formula, symmetry, method, remark, result
FeNi5, #123, LDA, another spin order may be lower, magnetic moment 5.48 μB per formula unit
TlY5Se4, #87, r2SCAN+rVV10, -, total spin moment per formula unit 0.00 μB
NF3, #160, rev-vdW-DF2, -, total magnetic moment per formula unit 0.00 μB
TaFe2, #227, r²SCAN, -, total spin moment 4.12 μB per formula unit
NaCaBeSi2O6F, #19, r²SCAN, -, total magnetic moment per formula unit 0.00 μB
Ti3Mg5, #47, AM05, another spin order may be lower, total magnetic moment per formula unit 1.02 μB
Sr8O, #225, r²SCAN, -, total moment μ_tot 0.00 μB per formula unit
CsMnCl4, #148, r²SCAN, -, magnetic moment per formula unit 4.00 μB
Zr10V3Si, #194, PBE, -, total spin moment per formula unit 0.00 μB
Tb2CoGa8, #123, PBEsol, 4f moments left out, total moment μ_tot 0.00 μB per formula unit
Y8Ge5Sb, I-4, r²SCAN, -, magnetic moment per formula unit 0.75 μB
Cd7Ga, #187, r²SCAN, -, total moment μ_tot 0.00 μB per formula unit
PuOF, #129, PBEsol+U+SOC, other calculations of this phase find no net moment, magnetic moment 4.64 μB/formula unit
Ag3F8, #12, r²SCAN, the magnetic order is undecided, magnetic moment 0.00 μB per formula unit
Mg4ZnS5, #160, HSE06, -, net magnetic moment 0.00 μB per formula unit
La2Pd11Ga3Th4O10, #63, r²SCAN, -, total spin moment per formula unit 0.00 μB
Ta16CuGe4C8Se8, R3m, r²SCAN, -, total spin moment 0.00 μB/formula unit
InGa2Te3, #12, HSE06, -, total magnetic moment 0.00 μB/formula unit
FeIr2, P-3m1, vdW-DF-cx, other calculations of this phase find no net moment, magnetic moment 2.49 μB per formula unit
FeVO3, R-3, HSE06, -, total magnetic moment per formula unit 3.0 μB
Hf(CN2)F2, #123, r2SCANh, -, total magnetic moment 0.00 μB per formula unit
KNa2H3, #164, rev-vdW-DF2, -, total magnetic moment 0.00 μB per formula unit
LiCu5I6, #156, r2SCAN+D4, -, total magnetic moment per formula unit 0.00 μB
AgMgCo2F8, #38, r2SCAN+U, -, magnetic moment per formula unit 0.00 μB
Ta3Pd2Si3, #63, PBE, -, magnetic moment per formula unit 0.00 μB
Ni9Cu2Ga, #123, r²SCAN, -, net magnetic moment 4.55 μB per formula unit
cubic LaFeO3, -, r²SCAN, another spin order may be lower, total spin moment per formula unit 4.25 μB
MoAg4, #87, PBEsol, another spin order may be lower, magnetic moment 2.26 μB per formula unit
GdCu2Ge2, #139, r2SCAN+rVV10, -, magnetic moment 0.00 μB per formula unit
WCo3, Pm-3m, PBE, -, net magnetic moment 0.77 μB/formula unit
KAg3Ta12O32, #16, HSE06, -, net magnetisation per formula unit 0.00 μ_B
Sc3In, #59, r²SCAN, -, magnetic moment 1.9 μB per formula unit